Computed values

| formula | space group | functional | result |
|---|---|---|---|
| Zn₄PSeSBr | #82 | r2SCAN | unit cell volume 354.1 Å³; number of formula units Z 2 |
| CsCuAmS3 | Cmcm | r2SCAN+rVV10 | cell volume V 622.3 Å³; number of formula units Z 4 |
| raspite-type WPbO₄ | - | r2SCAN | volume of the conventional unit cell (24 atoms) 363.8 Å³ |
| Cu2O(SeO4) | C2/c | r2SCAN | unit cell volume (Z = 4) 378.6 Å³ |
| Cu2In2SnSb | R3m | TM | cell volume V (hexagonal axes) 378.0 Å³; number of formula units Z 3; volume per atom 21.00 Å³ |
| AlIn₃As₄ | #25 | PBEsol | cell volume 214.1 Å³; number of formula units Z 1; volume per atom 26.76 Å³ |
| Sn₃RuY₃ | #12 | r2SCAN | unit cell volume 703.1 Å³; number of atoms in the cell 28 |
| Pb2HfTiO6 | I4mm | PET-OMat-S (machine-learned potential) | volume of the unit cell 274.4 Å³; number of formula units Z 2 |